Calculated properties

Q: What does r2SCAN+rVV10 give for B4Mg2Tb3 (space group P-3m1)?
A: The mean surface energy of the equilibrium shape is 1.24 J/m², the share of the equilibrium shape on its main form of face is 28 %, the flatness of the equilibrium shape is 1.42, the elongation of the equilibrium shape is 1, the sphericity of the equilibrium shape is 0.92 and the formation energy of a 5 nm particle is -0.262 eV per atom.

Q: What does r2SCAN+rVV10 give for SbSc2Y (space group P42/n)?
A: The mean surface energy of the equilibrium shape is 1.20 J/m², the share of the equilibrium shape on its main form of face is 16 %, the flatness of the equilibrium shape is 1, the elongation of the equilibrium shape is 1.03, the sphericity of the equilibrium shape is 0.97 and the formation energy of a 5 nm particle is -0.417 eV per atom.